We ran DFT-HSE06 on a missing Na atom (v$_{\mathrm{Na}}$) in K$_3$NaTh$_2$O$_6$ (space group C2/c) (remark: further charges may be stable) and found that its (0/-1) acceptor level above the valence band is 0.61 eV and its (0/-1) acceptor level below the conduction band is 4.66 eV.
When a Mg-for-Al substitution (Mg$_{\mathrm{Al}}$) in K$_2$LiAlH$_6$ (space group R-3m) (site 3a at 0 0 0) is calculated with DFT-HSE06, the (+1/-1) transition level above the valence band is 1.40 eV and the (+1/-1) transition level below the conduction band is 2.29 eV.